First-principles data

At the r2SCAN+U+rVV10 level, Ti3SBr7 (P3m1) shows a net magnetic moment of 0.27 μB/atom.
According to r2SCAN+U, KLiWF6 (C2/c) has a net magnetic moment of 0.22 μB/atom.